With r²SCAN, we obtain for quaternary Heusler MnFeNiGa [F-43m] a ΔE_hull of 109 meV per atom, an E_coh per atom of 4.01 eV per atom, a DOS(EF) of 0.46 per eV per atom, a bare Sommerfeld coefficient of 4.36 mJ/(mol K²) and a mass density of 8.16 g cm⁻³.
With a learned potential, harmonic, on a structure that the potential relaxed and DFT didn't, we obtain for Zr3NbNi2N [No. 227] (element: Nb) an upper-to-lower edge frequency ratio of the lowest phonon band gap (machine-learning potential, 1 if no gap) of 1.7, a vibrational zero-point energy calculated with a machine learning force field of 40.8 meV per atom, a vibrational entropy at 298 K from a machine-learning potential of 199.5 J/(mol K), a centroid of the Nb partial VDOS from a machine-learned force field (MLFF) of 168 cm-1 and a √⟨u²⟩ per Cartesian direction for Nb at T = 298 K (machine-learned force field) of 0.071 Å.
With PBEsol+DMFT, we obtain for PtRhIn2 [No. 123] a coefficient of the T-linear term in the electronic heat capacity of 3.404 mJ/(mol K²).
With r2SCAN+rVV10, we obtain for Yb4Bi3 [I-43d] a ΔE_hull of 0.0 meV per atom, an E_coh per atom of 3.44 eV per atom, a DOS(EF) of 2.06 per eV per atom, a bare Sommerfeld coefficient of 33.95 mJ/(mol K²), a mass density of 10.45 g cm⁻³ and a ΔEf with SOC of -1.043 eV per atom.
Calculations on FePd2Ag [P4/mmm] with r²SCAN yield a ΔE_hull of 0.0 meV per atom, an E_coh per atom of 4.07 eV per atom, a DOS(EF) of 0.38 per eV per atom, a bare Sommerfeld coefficient of 3.60 mJ/(mol K²) and a mass density of 10.39 g cm⁻³.
With PBEsol+DMFT, we obtain for LaV2Si2C [P4/mmm] a coefficient of the T-linear term in the electronic heat capacity of 11.772 mJ/(mol K²).
Calculations on Ta3W2B12 [No. 166] with r2SCAN, harmonic yield a harmonic vibrational entropy at 298 K from r2SCAN of 250 J/(mol K), a r2SCAN wavenumber of the highest optical mode at Γ excluding the non-analytical term of 955 cm-1, a frequency of the most unstable phonon mode from r2SCAN (negative, or 0 if all modes are stable) of 0 cm-1, a softest optical mode frequency at the Γ point (r2SCAN, negative for an unstable mode) of 57 cm-1, a r2SCAN phonon frequency averaged over all modes of 484 cm-1 and a r2SCAN ZPE of 90.0 meV per atom.
Calculations on WRu4Al3 [No. 139] with PBEsol+DMFT yield a coefficient of the T-linear term in the electronic heat capacity of 5.384 mJ/(mol K²).